Simulation summary

We ran DFT (r2SCAN) on Ba2O5Y2 in C2/m, monoclinic and found that its EFG V_zz (Ba) is 8.11 ×10²¹ V/m², its (V_xx − V_yy)/V_zz at the Ba site is 0.28, its magnitude of C_Q(Ba) is 46.3 MHz, its Ba NQR frequency ν_NQR (highest line) is 23.4 MHz, its EFG V_zz (Y) is 2.66 ×10²¹ V/m² and its (V_xx − V_yy)/V_zz at the Y site is 0.27.
We ran DFT (r2SCAN) on double perovskite GdO6RuSr2 and found that its elastic stiffness C46 is 5.8 GPa.
We ran r2SCAN with HSE06's shift on a-Se63Si37 (remark: a learned potential made the glass; this method failed a lab check: Tauc gap, between like materials) and found that its computed Tauc gap energy E_T is 2.407 eV.
We ran DFT (r2SCAN) on Ba3N8O8Si8Sr in P1, triclinic and found that its m_h* (5° from b) is 1.9 m0 and its hole effective mass at 5 degrees from the crystallographic a direction is 3.1 m0.
When BaH6LaNa in P3, trigonal is calculated with DFT (r2SCAN), the EFG V_zz (Na) is 1.00 ×10²¹ V/m², the (V_xx − V_yy)/V_zz at the Na site is 0.00, the magnitude of C_Q(Na) is 2.51 MHz, the Na NQR frequency ν_NQR (highest line) is 1.26 MHz, the EFG V_zz (Ba) is 0.06 ×10²¹ V/m² and the (V_xx − V_yy)/V_zz at the Ba site is 0.00.
We ran hybrid DFT (HSE06) on NaO2 in Pnnm and found that its largest sphere-integrated O moment magnitude is 0.31 Bohr magnetons.
When rhodium monotelluride (RhTe) in P21/c, monoclinic is calculated with DFT (r2SCAN), the shear elastic modulus is 52.7 GPa, the Young modulus is 136 GPa, the Poisson's coefficient ν is 0.29, the volumetric mass density is 9.37 g/cc, the bulk modulus (K) is 107 GPa and the universal elastic anisotropy index is 0.48.
When Hg5SeTe4 in R3m, rhombohedral is calculated with DFT (r2SCAN), the atomic volume is 34.3 Å³ per atom.
When an aluminum vacancy (V_Al) in AgAlMg2Se4 in I-42m, tetragonal is calculated with r2SCAN+rVV10 with HSE06 band edges (remark: further charges may be stable), the no-phonon line energy for electron trapping by the defect in charge state 0 is 1.54 eV, the Franck–Condon relaxation energy on electron trapping by the 0 charge state is 1.53 eV, the average phonon energy ⟨ħω⟩ for electron trapping at a defect of charge 0 is 19 meV, the lower bound on the electron–phonon coupling strength (Huang–Rhys S) for electron capture at defect charge 0 is 80.2 and the classical energy barrier to non-radiative electron capture by the defect in charge state 0 is 0.00 eV.
When holes in Rb2CuTaS4 in Fddd is calculated with HSE06 + spin-orbit coupling, the Seebeck coefficient S at T = 600 K and doping concentration 1e+18 cm⁻³ is 778 μV/K, the Seebeck coefficient S at T = 600 K and doping concentration 1e+19 cm⁻³ is 580 μV/K, the Seebeck coefficient S at T = 600 K and doping concentration 1e+20 cm⁻³ is 382 μV/K and the Seebeck coefficient S at T = 600 K and doping concentration 1e+21 cm⁻³ is 186 μV/K.
We ran PBE0 on the aluminum-vacancy pair (Al_Ga–V_O) in β-gallium(III) oxide in C2/m, monoclinic (remark: Al_Ga–v_O(+2) has rearranged away from the named sites) and found that its E(2+/0) - E_VBM is 3.22 eV.
We ran DFT (r2SCAN) on Hg3BeS4 in I-42m and found that its highest phonon frequency ω_max is 512 1/cm, its ω_LO,max at Γ is 512 1/cm, its average phonon frequency is 202 1/cm, its T_D derived from the average phonon frequency is 387 K, its largest gap in the vibrational density of states (VDOS) is 150 1/cm and its zero-point energy correction is 37.6 meV/atom.
When holes in MgBeSi2As4 in I-4 is calculated with HSE06 + spin-orbit coupling, the maximum PF/τ at 300 K with a Seebeck coefficient of at least 100 μV/K in magnitude is 8.9 ×10¹⁰ W/(m K² s) and the maximum PF/τ at 600 K with a Seebeck coefficient of at least 100 μV/K in magnitude is 37 ×10¹⁰ W/(m K² s).
We ran r2SCAN+rVV10 on the Im-3m Ta(100)/R32 Ni3Se2(10-11) interface and found that its interfacial work of separation is 3.70 J m-2, its d_min (film–substrate) is 2.47 Å and its contact potential across the interface is -0.75 eV.
When BaCaNiSr2 in P4/mmm, tetragonal is calculated with DFT (r2SCAN), the spectral width of the indefinite-permittivity range is 0.00 eV and the ⟨ε_2^inter⟩ (800–2500 nm) is 23.
We ran hybrid DFT (HSE06) on BGa3Sb4 in P-4m2, tetragonal and found that its lowest zone-center optical phonon frequency (negative if imaginary) is 51.23 1/cm.